formula & symmetry & method & remark & magnetic moment per formula unit [μB] \\
\hline
MgGa$_{2}$SnN$_{4}$ & Pmn2$_{1}$ & r²SCAN+rVV10 & - & 0.00 \\
Sr$_{2}$PdH$_{2}$O$_{2}$ & I4/mmm & r²SCAN & - & 0.00 \\
RePtMo$_{2}$S$_{8}$ & P$\bar{6}$m2 & r²SCAN+D3(BJ) & another spin order may be lower & 0.65 \\
YbAg$_{8}$ & I4/mmm & r²SCAN & - & 0.00 \\
La$_{2}$ScN$_{3}$ & P1 & r²SCAN & - & 0.00 \\
NaIn$_{2}$AlF$_{6}$ & Fm$\bar{3}$m & HSE & - & 0.00 \\
Fe$_{2}$NiAl & P4/mmm & r²SCAN & - & 5.33 \\
PbGe$_{7}$Si$_{8}$S$_{32}$ & P$\bar{4}$ & r²SCANh & - & 0.00 \\
rhombohedral CrCl$_{3}$ & - & r²SCAN+rVV10 & the magnetic order is undecided & 3.0 \\
Bi$_{4}$As$_{2}$Se$_{3}$ & P$\bar{3}$m1 & rev-vdW-DF2 & - & 0.00 \\
MnCo$_{3}$Ga$_{4}$ & P4/mmm & r²SCAN & doubtful: the cells may be in different spin or electronic states, so their differences needn't come from the stated change & 3.82 \\
TiNbW₂Co₈ & P3m1 & rSCAN & another spin order may be lower & 12.22 \\
Cs$_{2}$LiAlAs$_{2}$ & Ibam & r²SCAN+rVV10 & - & 0.00 \\
Ca$_{2}$Os$_{3}$O$_{8}$ & Cm & r²SCANh & - & 0.00 \\
TiZnAl$_{17}$As$_{19}$ & P1 & r²SCAN+rVV10 & - & 0.00 \\
FeTaO$_{4}$ & C2/m & GGA-PBEsol & other calculations of this phase find no net moment & 4.95 \\